r²SCAN gives CaPd2Zn2 (I4/mmm, no. 139) a conventional cell volume of 369.9 Å³ and a number of atoms in the cell of 20.
HSE predicts that SrAgAs (Immm) has a conventional cell volume of 305.8 Å³ and a number of atoms in the cell of 12.
r2SCAN+D3(BJ) gives SiH3Br (Cmc21, no. 36) a conventional cell volume of 344.4 Å³ and a number of atoms in the cell of 20.
GGA-PBEsol gives PbTiF6 (Fm-3m, no. 225) a conventional cell volume (32 atoms) of 641.7 Å³ and a volume per atom of 20.05 Å³.
LAK predicts that Cs2AgBr7 (I4/mmm) has a conventional cell volume (Z = 2) of 751.5 Å³.
HSE gives Ba2ZnO3 (C2/c) a conventional cell volume of 837.6 Å³, a number of atoms in the cell of 48 and a volume per atom of 17.45 Å³.
PET-OMAD-S (machine-learned potential) gives PtCuAl2 (P-3m1) a conventional cell volume of 63.78 Å³ and a number of atoms in the cell of 4.
r2SCAN+D4 predicts that BiGeTeSeI (R3m, no. 160) has a conventional cell volume (hexagonal axes, 15 atoms) of 477.4 Å³ and a volume per atom of 31.83 Å³.
r²SCAN gives PbSnNb2S4 (P3m1, no. 156) a conventional cell volume of 174.8 Å³ and a number of formula units Z of 1.
r²SCAN predicts that PdGa5 (I4/mcm, no. 140) has a conventional cell volume (Z = 4) of 411.4 Å³.
r²SCAN predicts that InAl2NAsP (Pm, no. 6) has a conventional cell volume of 232.3 Å³ and a number of atoms in the cell of 12.
r²SCAN predicts that BiRhO3 (Pnma) has a conventional cell volume (Z = 4) of 243.4 Å³.